Within r2SCAN, Ba2Si5N8(100) surface [Pmn21] (terminated by a half layer of Si2N4, with Ba2Si3N4 beneath) is found to have a surface energy of 1.8 J/m2.